DFT results

| Crystal | Space group | Method | Result |
|---|---|---|---|
| CsTlO | C2/m | r2SCAN meta-GGA | unit-cell volume (Z = 4) 343.7 Å³ |
| triclinic Hf5ZrSe8 (hafnium zirconium selenide) | P1, #1 | PET-MAD-S 1.6 (machine-learned potential) | unit-cell volume 308.7 Å³; number of atoms in the cell 14 |
| monoclinic VW intermetallic | P2_1/m, #11 | PET-OMAD-S (machine-learned potential) | cell volume (4 atoms) 57.52 Å³ |
| cubic CsRe4O12 (cesium rhenium oxide) | Im-3m, #229 | r2SCAN meta-GGA | unit cell volume 445.4 Å³; number of formula units Z 2 |
| BeBiO3 | R3 | DFT (PBEsol) | cell volume (hexagonal axes, 30 atoms) 377.5 Å³ |
| TaCr2B6 | P6/mmm | r2SCAN meta-GGA | unit cell volume (Z = 1) 75.33 Å³ |
| ZrNbMn2 | P4/mmm | r²SCAN+rVV10 | unit cell volume (Z = 1) 60.02 Å³ |
| hexagonal CsAgSe (cesium silver selenide) | P6_3/mmc, #194 | HSE06 hybrid DFT | unit-cell volume 197.3 Å³; number of atoms in the cell 6 |
| tetragonal LuZr4TiGe4 (lutetium zirconium titanium germanide) | P4/m, #83 | HISS+SOC | cell volume V (Z = 1) 191.5 Å³ |
| cubic GeO2 | Pa-3, #205 | HSE06 hybrid DFT | unit cell volume (Z = 4) 102.6 Å³; volume per atom 8.550 Å³ |
| ScGa2AlO6 | Cm | MACE-MPA-0 (machine-learned potential) | unit cell volume 222.4 Å³; number of formula units Z 2 |
| LuYS3 | Imm2 | r²SCAN+rVV10 | conventional cell volume (10 atoms) 248.9 Å³; volume per atom 24.89 Å³ |
| monoclinic MgHgTeSe | Cm, #8 | SevenNet-0 (machine-learned potential) | volume of the unit cell 510.5 Å³; number of formula units Z 4 |
| monoclinic Pt3SnO8 (platinum tin oxide) | P2/m, #10 | HSE06 hybrid DFT | volume of the conventional unit cell 131.6 Å³; number of formula units Z 1 |
| rhombohedral UB6O12 | R-3, #148 | r2SCAN meta-GGA | cell volume (hexagonal axes) 864.7 Å³; number of atoms in the cell 57 |
| tetragonal Re2OsB2 (rhenium osmium boride) | P4/mbm, #127 | SevenNet-0 (machine-learned potential) | unit cell volume (Z = 2) 112.5 Å³ |
| rhombohedral Hg2PH | R3m, #160 | DFT (PBEsol) | unit-cell volume (hexagonal axes) 238.4 Å³; number of formula units Z 3; volume per atom 19.87 Å³ |
| trigonal MgB4N4 | P-3m1, #164 | DFT (PBE) | cell volume V 60.66 Å³; number of atoms in the cell 9 |
| hexagonal Rh3Al intermetallic | P6_3/mmc, #194 | r2SCAN meta-GGA | cell volume (8 atoms) 109.4 Å³; volume per atom 13.67 Å³ |
| rhombohedral Ga3AlP2As2 | R3m, #160 | DFT (PBEsol) | cell volume (hexagonal axes) 514.0 Å³; number of atoms in the cell 24; volume per atom 21.42 Å³ |
| tetragonal Ti4TaW3Al2 intermetallic | P4mm, #99 | MACE-MPA-0 (machine-learned potential) | cell volume V 164.0 Å³; number of atoms in the cell 10 |
| tetragonal Cs2NbBr4I2 | I4/mmm, #139 | r2SCAN meta-GGA | unit cell volume (Z = 2) 695.6 Å³ |
| monoclinic Sc5Al intermetallic | Cm, #8 | r2SCAN meta-GGA | volume of the conventional unit cell (Z = 2) 277.1 Å³ |
| tetragonal Cr5B3 (chromium boride) | I4/mcm, #140 | optB86b-vdW | unit-cell volume (32 atoms) 290.2 Å³ |